DFT results

- ZnS0.4375Se0.0625Te0.5/Hg0.0625Zn0.9375Se heterojunction, coherently strained to (001)-oriented Hg0.0625Zn0.9375Se: HSE06 + spin-orbit coupling conduction band discontinuity ΔEc (positive if higher in Hg0.0625Zn0.9375Se) -0.531 eV, valence band discontinuity ΔEv (positive if higher in ZnS0.4375Se0.0625Te0.5) 0.459 eV, theoretical band gap Eg of ZnS0.4375Se0.0625Te0.5 2.144 eV, theoretical band gap Eg of Hg0.0625Zn0.9375Se 2.072 eV